Formula; Symmetry; Theory; Result
MgCoRh2; P4/mmm; DFT-r2SCAN; "(ρλ)_max (worst transport axis) 19.9 ×10⁻¹⁶ Ω m²; transport spin polarization 47 %"
AcAlWO6; P-31c; DFT-r2SCAN; "electron effective mass in the ab plane 1.2 m₀; c-axis electron effective mass 2.5 m₀"
Ba5Mg4Ag4; I4/m; DFT-r2SCAN; "modulus of elasticity in shear 9.6 GPa; Young's modulus 25.6 GPa; Poisson's ratio 0.33; mass density 4.75 g/cm^3; B 25.3 GPa; A^U 0.21"
C8H22CeCl3O3; P-1; r2SCAN+rVV10; total magnetic moment per atom 0.03 μB per atom